First-principles data

| Crystal | Functional | Remark | Vibrational entropy at 300 K [k_B per atom] | Zero-point energy [meV/atom] |
|---|---|---|---|---|
| a-Ga$_{11}$Te$_{89}$ (at.%) | r2SCAN+rVV10 | a learned potential made the glass | 6.04 | 17.6 |
| a-Si$_{0.56}$Ba$_{0.34}$B$_{0.1}$O$_{1.073}$N$_{0.358}$ | r2SCAN+rVV10 | a learned potential made the glass | 2.25 | 90.0 |
| amorphous Al63Mg21Zr16 oxide | r2SCAN+rVV10 | a learned potential made the glass | 1.76 | 83.7 |
| a-As$_{13}$Sb$_{17}$Te$_{70}$ (at.%) | r2SCAN+rVV10 | a learned potential made the glass | 6.03 | 17.5 |
| a-(ZrO$_{2}$)$_{0.56}$(BaO)$_{0.44}$ | r2SCAN+rVV10 | a learned potential made the glass | 2.93 | 56.9 |
| Ti$_{56}$Zr$_{32}$Al$_{12}$ metallic glass (at.%) | DFT (r2SCAN) | a learned potential made the glass; some cells are partly ordered | 3.93 | 32.9 |
| a-In$_{7}$Te$_{24}$Se$_{69}$ (at.%) | r2SCAN+rVV10 | a learned potential made the glass | 5.56 | 21.6 |
| a-(Y$_{2}$O$_{3}$)$_{0.613}$(ZrO$_{2}$)$_{0.274}$(SiO$_{2}$)$_{0.113}$ | r2SCAN+rVV10 | a learned potential made the glass | 2.45 | 64.0 |
| amorphous Ge38Sb26Se36 | r2SCAN+rVV10 | a learned potential made the glass | 4.99 | 25.1 |
| amorphous Si57Al43 oxide | r2SCAN+rVV10 | a learned potential made the glass | 1.70 | 99.1 |
| a-(La$_{2}$O$_{3}$)$_{0.709}$(HfO$_{2}$)$_{0.291}$ | r2SCAN+rVV10 | a learned potential made the glass | 3.13 | 50.4 |
| a-(SiO$_{2}$)$_{0.512}$(B$_{2}$O$_{3}$)$_{0.144}$(CaO)$_{0.237}$(Al$_{2}$O$_{3}$)$_{0.106}$ | r2SCAN+rVV10 | a learned potential made the glass | 1.83 | 101 |
| a-(ZnO)$_{0.75}$(Ga$_{2}$O$_{3}$)$_{0.25}$ | r2SCAN+rVV10 | a learned potential made the glass | 2.63 | 63.5 |
| a-(SiO$_{2}$)$_{0.722}$(GeO$_{2}$)$_{0.167}$(B$_{2}$O$_{3}$)$_{0.061}$(La$_{2}$O$_{3}$)$_{0.05}$ | r2SCAN+rVV10 | a learned potential made the glass | 1.92 | 98.8 |
| a-Si$_{37}$Sb$_{20}$Te$_{43}$ (at.%) | r2SCAN+rVV10 | a learned potential made the glass | 4.70 | 32.7 |
| a-(TiO$_{2}$)$_{0.718}$(Ta$_{2}$O$_{5}$)$_{0.282}$ | r2SCAN+rVV10 | a learned potential made the glass | 2.23 | 73.5 |
| a-(HfO$_{2}$)$_{0.699}$(Ta$_{2}$O$_{5}$)$_{0.227}$(ZrO$_{2}$)$_{0.074}$ | r2SCAN+rVV10 | a learned potential made the glass | 2.44 | 69.5 |
| a-(In$_{2}$O$_{3}$)$_{0.667}$(SiO$_{2}$)$_{0.333}$ | r2SCAN+rVV10 | a learned potential made the glass | 2.50 | 69.8 |
| a-Si$_{0.68}$Y$_{0.2}$Al$_{0.12}$O$_{0.566}$N$_{0.849}$ | r2SCAN+rVV10 | a learned potential made the glass | 1.60 | 98.6 |
| a-Hf$_{0.91}$Sc$_{0.09}$O$_{1.757}$N$_{0.132}$ | r2SCAN+rVV10 | a learned potential made the glass | 2.43 | 67.6 |
| a-(SnO$_{2}$)$_{0.61}$(ZnO)$_{0.39}$ | r2SCAN+rVV10 | a learned potential made the glass | 2.51 | 65.2 |
| Fe$_{68}$Sc$_{7}$B$_{25}$ metallic glass (at.%) | DFT (r2SCAN) | a learned potential made the glass | 2.87 | 52.0 |
| amorphous Co73B22Sc5 | DFT (r2SCAN) | a learned potential made the glass | 3.01 | 49.4 |
| a-(In$_{2}$O$_{3}$)$_{0.905}$(SnO$_{2}$)$_{0.095}$ | r2SCAN+rVV10 | a learned potential made the glass | 2.71 | 60.0 |
| amorphous Si61Ti25Al8Zr6 oxide | r2SCAN+rVV10 | a learned potential made the glass | 1.85 | 94.2 |
| a-Sb$_{17}$Te$_{47}$Se$_{36}$ (at.%) | r2SCAN+rVV10 | a learned potential made the glass | 5.88 | 18.8 |
| Fe$_{72}$Co$_{8}$B$_{20}$ metallic glass (at.%) | DFT (r2SCAN) | a learned potential made the glass | 3.01 | 48.9 |
| a-(ZnO)$_{0.35}$(SiO$_{2}$)$_{0.3}$(WO$_{3}$)$_{0.2}$(SnO$_{2}$)$_{0.15}$ | r2SCAN+rVV10 | a learned potential made the glass | 2.39 | 79.1 |
| Fe$_{57}$Zr$_{8}$B$_{35}$ metallic glass (at.%) | DFT (r2SCAN) | a learned potential made the glass | 2.67 | 57.4 |
| a-Ge$_{26}$Te$_{36}$Se$_{38}$ (at.%) | r2SCAN+rVV10 | a learned potential made the glass | 5.26 | 24.3 |
| an amorphous solid of 63.3% In2O3, 13.0% SnO2, 23.7% ZnO by moles | r2SCAN+rVV10 | a learned potential made the glass | 2.69 | 60.0 |
| amorphous Zn50Ge30In20 oxide | r2SCAN+rVV10 | a learned potential made the glass | 2.62 | 65.9 |